Simulation summary

Pb2CdSe2Te (P3m1)
functional: BEEF-vdW
remark: without LO-TO splitting
highest Γ-point phonon frequency: 139 1/cm

Cd<sub>5</sub>ZnSe<sub>2</sub>Te<sub>4</sub> (P3m1, #156)
functional: PET-OMAD-S (machine-learned potential)
remark: without LO-TO splitting
highest Γ-point phonon frequency: 191 1/cm

InAlSb<sub>2</sub> (R3m, #160), +1.6% [11-20] uniaxial strain, lateral dimensions fixed
functional: PET-OMAD-S (machine-learned potential)
remark: without LO-TO splitting
highest Γ-point phonon frequency: 305 1/cm

Sn<sub>3</sub>SbO<sub>4</sub>F<sub>3</sub> (R3, #146)
functional: DFT (PBEsol)
remark: without LO-TO splitting
highest Γ-point phonon frequency: 730 1/cm

In<sub>4</sub>N<sub>2</sub>PSb (P3m1, #156), lattice fixed to that of In<sub>4</sub>N<sub>2</sub>PAs
functional: r2SCAN meta-GGA
remark: without LO-TO splitting
highest Γ-point phonon frequency: 527 1/cm

Ta6MoRh (Cmmm)
functional: DFT (PBEsol)
remark: without LO-TO splitting
highest Γ-point phonon frequency: 221 1/cm

FeAsSe (P21/c)
functional: r2SCAN meta-GGA
remark: without LO-TO splitting
highest Γ-point phonon frequency: 346 1/cm

RuPt<sub>2</sub>CuAl<sub>2</sub> (P-4m2, #115)
functional: DFT (PBEsol)
remark: without LO-TO splitting
highest Γ-point phonon frequency: 335 1/cm

Ba<sub>2</sub>AgAuAs<sub>2</sub> (P-6m2, #187)
functional: DFT (PBEsol)
remark: without LO-TO splitting
highest Γ-point phonon frequency: 171 1/cm

TiZrSn<sub>2</sub>P<sub>2</sub> (P4mm, #99)
functional: HSE06 hybrid DFT
remark: without LO-TO splitting
highest Γ-point phonon frequency: 321 1/cm

YMnGe<sub>2</sub> (Cmcm, #63)
functional: r2SCAN meta-GGA
remark: not the ground state; doubtful; without LO-TO splitting
highest Γ-point phonon frequency: 318 1/cm

Ni<sub>3</sub>AgCu<sub>2</sub>In<sub>2</sub> (R3m, #160)
functional: MACE-MPA-0 (machine-learned potential)
remark: without LO-TO splitting
highest Γ-point phonon frequency: 199 1/cm